Task: estimate the DFT-r2SCAN result for Sr$_2$GaTaO$_6$ (strontium gallium tantalate) (C2/m, No. 12).
Answer: unit-cell volume (Z = 2) 246.7 Å³

Q: What does DFT (LDA) give for Ru2Si (P63/mmc)?
A: The volume of the unit cell (6 atoms) is 77.06 Å³.

Q: What does DFT-PBEsol give for Hg$_3$CdTe$_4$ (P$\bar{4}$m2, No. 115)?
A: The cell volume is 276.4 Å³, the number of formula units Z is 1 and the volume per atom is 34.55 Å³.

Task: estimate the DFT-HSE06 result for InMg$_{14}$LiS$_{16}$ (I4/mmm, No. 139).
Answer: unit-cell volume (Z = 2) 1132 Å³

Task: estimate the DFT-r2SCAN result for Pt$_9$Ni$_3$Ti$_3$Sc (P4/mmm, No. 123).
Answer: volume of the conventional unit cell (16 atoms) 230.2 Å³ and volume per atom 14.39 Å³

Q: What does PET-MAD-S 1.6 (machine-learned potential) give for VTa$_3$S$_{10}$ (Amm2, No. 38)?
A: The conventional cell volume (28 atoms) is 776.4 Å³ and the volume per atom is 27.73 Å³.

Task: estimate the r2SCAN+D3(BJ) result for Sn$_2$GeSe$_6$ (C2/m, No. 12).
Answer: unit-cell volume 454.5 Å³, number of atoms in the cell 18 and volume per atom 25.25 Å³

Q: What does PET-OMat-S (machine-learned potential) give for ScNbO4 (P-4m2)?
A: The cell volume is 65.86 Å³, the number of formula units Z is 1 and the volume per atom is 10.98 Å³.

Q: What does DFT-r2SCAN give for GaNiEr (Pnma, No. 62)?
A: The unit cell volume (Z = 4) is 206.6 Å³.

Q: What does GFN1-xTB (tight binding) give for In$_2$B$_5$P$_3$As$_4$ (R3m, No. 160) (remark: doubtful: this method may have relaxed the cell to another structure than the given one)?
A: The unit cell volume (hexagonal axes, Z = 3) is 661.4 Å³ and the volume per atom is 15.75 Å³.

Task: estimate the DFT-r2SCAN result for Sn$_2$AlNb$_5$ (I4/mcm, No. 140).
Answer: cell volume (32 atoms) 590.9 Å³ and volume per atom 18.46 Å³

Task: estimate the PET-OMat-S (machine-learned potential) result for IrV$_2$ (I4/mmm, No. 139).
Answer: unit cell volume (6 atoms) 82.04 Å³

Q: What does DFT-r2SCAN give for Ga$_2$Ni$_{21}$B$_6$ (Fm$\bar{3}$m, No. 225)?
A: The unit cell volume is 1115 Å³ and the number of formula units Z is 4.

Task: estimate the rev-vdW-DF2 result for Cr$_2$Se$_2$ClI (Pmm2, No. 25).
Answer: unit cell volume (6 atoms) 144.8 Å³

Q: What does SevenNet-0 (machine-learned potential) give for BiZrSrSbO$_8$ (Cm, No. 8)?
A: The unit-cell volume is 348.3 Å³ and the number of atoms in the cell is 24.

Task: estimate the DFT-PBEsol result for ZnHgMgTe$_3$ (Pm, No. 6).
Answer: unit cell volume (Z = 2) 381.9 Å³

Task: estimate the DFT-HSE06 result for CdHg$_3$Se$_2$Te$_2$ (R3m, No. 160).
Answer: unit cell volume (hexagonal axes) 775.1 Å³, number of formula units Z 3 and volume per atom 32.29 Å³

Q: What does DFT-r2SCAN give for GaNiTa (Cmcm, No. 63)?
A: The unit-cell volume (12 atoms) is 169.9 Å³.

Q: What does DFT-r2SCAN give for Ga₂AlInAs₃Sb (Cm, monoclinic)?
A: The cell volume V is 410.9 Å³ and the number of formula units Z is 2.

Task: estimate the revPBE result for B2 AuCd (Pm-3m).
Answer: cell volume V (2 atoms) 39.55 Å³ and volume per atom 19.78 Å³

Q: What does SevenNet-0 (machine-learned potential) give for Au$_5$Pt (C2/m, No. 12)?
A: The volume of the unit cell (Z = 2) is 211.6 Å³.

Q: What does DFT-r2SCAN give for NaFeGe (P4/nmm)?
A: The volume of the conventional unit cell is 115.6 Å³, the number of formula units Z is 2 and the volume per atom is 19.26 Å³.

Q: What does EAM (force field) give for Co$_3$Fe (Cmmm, No. 65)?
A: The cell volume V is 89.75 Å³, the number of atoms in the cell is 8 and the volume per atom is 11.22 Å³.

Q: What does r2SCAN+rVV10 give for SrMgSnF₆ (Cmc2₁)?
A: The unit cell volume is 569.9 Å³ and the number of atoms in the cell is 36.